crystal  space group  case  theory  remark  result
Mo5WNb4  P4/mmm, #123  -  r2SCAN  -  width of the hyperbolic frequency range 0.00 eV; avg. Im ε_inter for λ from 800 to 2500 nm 34
Al-Ge-B-O glass (cation ratio Al:Ge:B = 58:35:7)  -  -  r2SCAN+rVV10  a learned potential made the glass  mass density (ρ) 3.637 g cm⁻³; E 110.239 GPa; average cation coordination number 4.482; average bond distance 1.783 angstrom; formation energy -2.572 eV atom⁻¹
Ti2InKO6  C2/c, #15  -  r2SCAN  -  energy above the convex hull 31 meV/atom; cohesive energy per atom 5.74 eV atom⁻¹; calculated density 3.98 g cm⁻³
Pd4BBi  C2/c  -  r2SCAN  -  volume 15.7 Å³ per atom
Tl3BS3  P2_1/m, #11  -  r2SCAN  -  theoretical bandgap 1.51 eV
Ba2Ag4Ga3Al  P-4m2  -  r2SCAN  -  d_NN(Ag–Ga) 2.66 angstrom; d_NN(Ag–Al) 2.70 angstrom; d_NN(Ba–Ag) 3.54 angstrom
Ni2SiP  Pnma, #62  -  r2SCAN  -  net magnetization 0.00 μB per atom
InPd6Mo  P4/mmm, #123  -  r2SCAN  -  N(E_F) 0.43 per eV per atom
TiBaNa2O4  I-42m, #121  -  r2SCAN  -  average self-force constant of Na 80 N/m; average self-force constant of Ba 85 N/m; average self-force constant of Ti 572 N/m; average self-force constant of O 178 N/m
MgRb3Cs3Cl8  R-3m, #166  -  r2SCAN+rVV10 shifted to the HSE06 gap  -  photon energy at which the direct absorption coefficient reaches 1 μm⁻¹ 5.77 eV; theoretical onset energy in excess of the band gap E_g 0.11 eV; photon energy at which the direct absorption coefficient reaches 10 μm⁻¹ 7.20 eV; direct contribution to the absorption coefficient at 589 nm 0.00 per μm; ideal solar conversion efficiency of a 0.5 micron thick PV cell without phonon-assisted absorption 0.0 %
Y2Fe2O7  Fd-3m  -  r2SCAN+U  -  magnetization 0.74 T; spin polarization P at the Fermi energy 100 %
La2AuAl7  C222  Tl substituting for Al (site 5 of 5), 1 in 21  PBEsol  -  lattice constant a 6.128 angstrom; cell length b 6.137 angstrom; c 11.06 angstrom; average bond length at the dopant site (5 nearest neighbors) 2.766 angstrom; volumetric strain based on volume per atom 1.693 %
CuN2F2  C2/m  -  r2SCAN+rVV10  -  energy above the convex hull 73 meV/atom; cohesive energy per atom 4.16 eV atom⁻¹; calculated density 3.14 g cm⁻³
MgSrBaAsP  Cmc2_1, #36  -  r2SCAN and r2SCAN+rVV10  signs depend on the cell's orientation  ionic contribution to the Pockels coefficient r33 2.17 pm/V; ionic contribution to the Pockels coefficient r13 -1.22 pm/V; ionic contribution to the Pockels coefficient r42 -1.42 pm/V; ionic contribution to the Pockels coefficient r51 -0.69 pm/V; ionic contribution to the Pockels coefficient r23 -0.91 pm/V
MgBiBa2O6  Fm-3m, #225  -  r2SCAN  -  max. NQR freq. (O) 1.33 MHz
ZrMn2Al5  I4/mmm  -  r2SCAN  -  enthalpy of formation -0.43 eV atom⁻¹